Computed values

Task: estimate the DFT-r2SCAN result for AgLa3O6 (P2/m).
Answer: formation energy -2.9 eV/atom

Task: estimate the DFT-r2SCAN result for Pd4Ti2Zn3 (C2/m).
Answer: formation energy -0.6 eV/atom

Q: What does WC give for BaSrZn2 (R3m)?
A: The formation energy is -0.1 eV/atom.

Task: estimate the DFT-r2SCAN result for PtAg2Sn4 (C2/m).
Answer: formation energy -0.1 eV/atom

Q: What does PET-MAD-S 1.6 (machine-learned potential) give for BrCsIRb (Imm2)?
A: The formation energy is -2.0 eV/atom.

Task: estimate the r2SCAN+rVV10 result for SnNbF6 (I4/mmm).
Answer: formation energy -2.9 eV/atom

Task: estimate the DFT-HSE06 result for Ca2F8IrPd (P-1).
Answer: formation energy -2.6 eV/atom

Q: What does PET-OMat-S (machine-learned potential) give for Ru6Si5W (Cmmm)?
A: The formation energy is -0.4 eV/atom.

Task: estimate the DFT-r2SCAN result for B2CrMo2 (P4/mbm).
Answer: formation energy -0.4 eV/atom

Task: estimate the r2SCAN+rVV10 result for Al4As2CdS4 (C222).
Answer: formation energy -0.9 eV/atom

Q: What does DFT-r2SCAN give for Co2RhZr6 (Immm)?
A: The formation energy is -0.3 eV/atom.

Q: What does DFT-r2SCAN give for cuprite red copper oxide?
A: The formation energy is -0.5 eV/atom.
When it is measured, the formation enthalpy is -168.6 kJ/mol (cubic).

Task: estimate the r2SCAN+U result for CoGaO6W (P42nm).
Answer: formation energy -1.9 eV/atom

Task: estimate the r2SCAN+rVV10 result for ZrW2O7 (P21/c).
Answer: formation energy -2.6 eV/atom

Q: What does DFT-r2SCAN give for ZnZrO3 (R3m)?
A: The formation energy is -2.8 eV/atom.

Q: What does TM give for MgNOSc (P4/mmm)?
A: The formation energy is -2.4 eV/atom.

Task: estimate the DFT-r2SCAN result for AcCuP2Zn (P3m1).
Answer: formation energy -0.8 eV/atom

Task: estimate the r2SCAN+U result for O12V3W2 (Pbcn).
Answer: formation energy -2.3 eV/atom

Q: What does DFT-r2SCAN give for Ga3Hf2 (P4/m)?
A: The formation energy is -0.5 eV/atom.

Task: estimate the DFT-r2SCAN result for AlCa6Zn2 (Immm).
Answer: formation energy -0.2 eV/atom

Q: What does DFT-PBEsol give for AlBaFTe2 (P4/mmm)?
A: The formation energy is -1.6 eV/atom.

Task: estimate the RPA@r2SCAN result for CuTi2V3 (R-3m).
Answer: formation energy 0.0 eV/atom

Task: estimate the BEEF-vdW result for BaSrMg5Cu5 (Pmmm) (remark: doubtful: it includes the strain energy of another functional's geometry).
Answer: formation energy -0.1 eV/atom

Q: What does DFT-r2SCAN give for Y(CO3)F (P-62m)?
A: The formation energy is -2.9 eV/atom.

Task: estimate the DFT-HSE06 result for Co4NiPt3 (Immm) (remark: doubtful: it includes the strain energy of another functional's geometry).
Answer: formation energy -0.3 eV/atom

Q: What does DFT-r2SCAN give for O12PaY6 (R-3)?
A: The formation energy is -3.8 eV/atom.

Q: What does DFT-r2SCAN give for Ir2PdZn6 (P-31m)?
A: The formation energy is -0.3 eV/atom.

Task: estimate the r2SCAN+SOC result for AuBa2Sr6 (Fm-3m).
Answer: formation energy -0.2 eV/atom

Q: What does DFT-r2SCAN give for Al3GaSe6 (P1)?
A: The formation energy is -0.9 eV/atom.

Task: estimate the DFT-HSE06 result for Ca6FNSiSn (F-43m).
Answer: formation energy -1.2 eV/atom

Task: estimate the DFT-r2SCAN result for Ba4N2HBr (R-3m).
Answer: formation energy -1.1 eV/atom

Task: estimate the DFT-PBEsol result for BCGePTi4 (P3m1) (superlattice, 1/1 stacking).
Answer: formation energy -0.8 eV/atom